crystal & symmetry & method & formation energy ΔE_f for a 5 nm crystallite [eV/atom] \\
\hline
K2S11 & C2 & r2SCAN+rVV10 & -0.298 \\